Calculated properties

When MoV₅ (space group P4/mmm, No. 123) is calculated with PBEsol, the unit-cell volume is 79.85 Å³ and the number of atoms in the cell is 6.